Calculated properties

According to HSE12s, Mn2GeSe4 (space group I-42m) (-1.6% uniaxial strain along [001]) has a computed bandgap energy of 2.12 eV.

According to HSE06 hybrid DFT, Sn₃PbHgSe₅ (space group Cm, monoclinic) (remark: doubtful: the cells may differ in a second way, such as a distortion that only some of them made, so their differences needn't come from the stated change) has a computed bandgap energy of 0.30 eV.

At the HSE06 hybrid DFT level, C₂H₆Te₂ (space group C2/c, monoclinic) shows a computed bandgap energy of 2.11 eV.

According to HSE06 hybrid DFT, LaRuO₄F (space group C2/m, monoclinic) has a computed bandgap energy of 2.35 eV.

At the SCAN level, Co₂Al (space group P6₃/mmc, hexagonal) shows a computed bandgap energy of 0.00 eV.

At the rev-vdW-DF2 level, SeS (space group P1, triclinic) (+1% isotropic strain within the (001) plane) (remark: doubtful: it relaxed to a cell whose proportions differ from the given one's by over 8%) shows a computed bandgap energy of 1.16 eV.

According to HSE06 hybrid DFT, KNaWCl₆ (space group P3̄1c, trigonal) has a computed bandgap energy of 1.33 eV.

At the r²SCAN+SOC level, SiB (space group R3m) (on the lattice of AlB) shows a computed bandgap energy of 0.00 eV.

According to HSE06 hybrid DFT, Sb₂Si₃O₉ (space group P6₃/m, hexagonal) has a computed bandgap energy of 5.49 eV.

At the HSE06 hybrid DFT level, Sc₂SiSe (space group Cmcm, orthorhombic) shows a computed bandgap energy of 0.00 eV.

According to DD-r²SCANH, NaScAg₂Cl₆ (space group R3, rhombohedral) (under an applied pressure of 6 GPa) has a computed bandgap energy of 5.60 eV.

At the r2SCAN meta-GGA level, Mg4Ag3Ga5 (space group P-1) shows a computed bandgap energy of 0.00 eV.

At the HSE06 hybrid DFT level, SmZrF7 (space group P21/c) (remark: 4f levels left out) shows a computed bandgap energy of 8.63 eV.

According to DD-PBE0, Cs₂Na₂HfSe₄ (space group C222, orthorhombic) (in the Cs₂Ag₂HfSe₄ lattice) has a computed bandgap energy of 4.06 eV.

According to HSE06 hybrid DFT, SrB₂TeO₆ (space group R3̄, rhombohedral) has a computed bandgap energy of 4.03 eV.

According to GGA-PBEsol, Ag₄AuSn (space group C2, monoclinic) ([001] axis strained uniaxially by -1.2%) has a computed bandgap energy of 0.00 eV.